r2SCAN+U run on AgZnCo2F8 (Cmmm) finished: 2p orbital population per F atom (occupied states) = 5.7, barycentre of the filled part of the F 2p band referenced to the valence band edge E_v = -4.02 eV
r²SCAN run on NbVCrRu (P4mm) finished: 4d orbital population per Ru atom (occupied states) = 7.3, occupied Ru 4d band center relative to the Fermi level = -3.28 eV
r²SCAN run on TaRuRhZn (F-43m) finished: 3d orbital population per Zn atom (occupied states) = 9.9, occupied Zn 3d band center relative to the Fermi level = -7.48 eV
r²SCAN run on jarlite-type Na2Sr7Al6F34 finished: 3p orbital population per Al atom (occupied states) = 0.5, barycentre of the filled part of the Al 3p band referenced to the valence band edge E_v = -3.16 eV, 2p orbital population per F atom (occupied states) = 5.7, barycentre of the filled part of the F 2p band referenced to the valence band edge E_v = -1.67 eV
r2SCAN+rVV10 run on PaOI (R-3m) finished: 6d orbital population per Pa atom (occupied states) = 1.9, barycentre of the filled part of the Pa 6d band referenced to the valence band edge E_v = -4.59 eV, 5f orbital population per Pa atom (occupied states) = 1.8, barycentre of the filled part of the Pa 5f band referenced to the valence band edge E_v = -1.33 eV, 2p orbital population per O atom (occupied states) = 4.5, barycentre of the filled part of the O 2p band referenced to the valence band edge E_v = -6.38 eV
r²SCAN run on Hf4RhZn3 (P4/mmm) finished: 5d orbital population per Hf atom (occupied states) = 3.4, occupied Hf 5d band center relative to the Fermi level = -2.35 eV, 4d orbital population per Rh atom (occupied states) = 8.3, occupied Rh 4d band center relative to the Fermi level = -3.38 eV, 3d orbital population per Zn atom (occupied states) = 9.9, occupied Zn 3d band center relative to the Fermi level = -7.56 eV
r2SCAN+U run on SrMnSi4O10 (P4/ncc, tetragonal) finished: 3d orbital population per Mn atom (occupied states) = 5.1, barycentre of the filled part of the Mn 3d band referenced to the valence band edge E_v = -3.14 eV, 3p orbital population per Si atom (occupied states) = 0.9, barycentre of the filled part of the Si 3p band referenced to the valence band edge E_v = -6.91 eV, 2p orbital population per O atom (occupied states) = 5.2, barycentre of the filled part of the O 2p band referenced to the valence band edge E_v = -4.91 eV
r²SCAN run on Ba3Cu2Si4 (C2/m, monoclinic) finished: 5p orbital population per Ba atom (occupied states) = 6.0, occupied Ba 5p band center relative to the Fermi level = -13.53 eV, 3d orbital population per Cu atom (occupied states) = 9.8, occupied Cu 3d band center relative to the Fermi level = -3.04 eV, 3p orbital population per Si atom (occupied states) = 3.5, occupied Si 3p band center relative to the Fermi level = -2.28 eV
r²SCAN run on Ru2Sb2O7 (Fd-3m, cubic) finished: 4d orbital population per Ru atom (occupied states) = 6.1, barycentre of the filled part of the Ru 4d band referenced to the valence band edge E_v = -2.47 eV, 5s orbital population per Sb atom (occupied states) = 1.6, barycentre of the filled part of the Sb 5s band referenced to the valence band edge E_v = -7.72 eV, 5p orbital population per Sb atom (occupied states) = 1.4, barycentre of the filled part of the Sb 5p band referenced to the valence band edge E_v = -5.52 eV
r²SCAN run on ZrAgSn2 (P4/nmm, tetragonal) finished: 5p orbital population per Sn atom (occupied states) = 2.8, occupied Sn 5p band center relative to the Fermi level = -2.96 eV
r²SCAN run on Cs2BaCeO4 (P2/m, monoclinic) finished: 5p orbital population per Cs atom (occupied states) = 5.9, barycentre of the filled part of the Cs 5p band referenced to the valence band edge E_v = -8.21 eV, 5p orbital population per Ba atom (occupied states) = 5.9, barycentre of the filled part of the Ba 5p band referenced to the valence band edge E_v = -10.60 eV, 5d orbital population per Ce atom (occupied states) = 1.5, barycentre of the filled part of the Ce 5d band referenced to the valence band edge E_v = -1.69 eV
r²SCAN run on Ru6Ga5Ge (Cmmm, orthorhombic) finished: 4d orbital population per Ru atom (occupied states) = 7.5, occupied Ru 4d band center relative to the Fermi level = -2.15 eV, 4s orbital population per Ga atom (occupied states) = 0.9, occupied Ga 4s band center relative to the Fermi level = -7.56 eV, 4p orbital population per Ga atom (occupied states) = 2.0, occupied Ga 4p band center relative to the Fermi level = -4.08 eV